We ran r2SCAN on scandium germanide (ScGe2) (space group Cmcm) and found that its total magnetic moment per formula unit is 0.00 μB.

When intermetallic Fe3Pt (space group Immm) is calculated with revTPSS, the net moment is 8.72 μB/formula unit.

We ran AM05 on intermetallic TiMn4In (space group F-43m) (remark: doubtful; another spin order may be lower) and found that its magnetic moment is 8.96 μB/formula unit.

When MnTi2O6 (space group Pbcn) is calculated with r2SCAN (remark: the magnetic order is undecided), the total magnetic moment per formula unit is 3.00 μB.

We ran HSE12s on B19 TiAu martensite (remark: other calculations of this phase find no net moment) and found that its total spin moment per formula unit is 1.43 μB.

When YScSeS (space group P63mc) is calculated with PBE, the magnetic moment per formula unit is 0.00 μB.

We ran r2SCAN on magnesium zinc germanide (MgZnGe) (space group P4/nmm) and found that its magnetic moment is 0.00 μB per formula unit.

When intermetallic Fe2Pd3Ag3 (space group P4mm) is calculated with PBEsol (remark: another spin order may be lower), the magnetic moment is 7.65 μB per formula unit.

We ran r2SCAN on calcium manganese tungsten oxide (Ca4Mn6WO16) (space group Fmm2) and found that its magnetic moment per formula unit is 0.00 μB.

When MgBeSbN3 (space group P21) is calculated with r2SCAN+rVV10, the net moment is 0.00 μB/formula unit.

When CrAl2ScN (space group P4/mmm) is calculated with PBEsol (remark: doubtful; another spin order may be lower), the total magnetic moment is 0.50 μB per formula unit.

We ran HSE06 on intermetallic IrCo4 (space group R-3m) (remark: another spin order may be lower) and found that its magnetic moment is 8.80 μB/formula unit.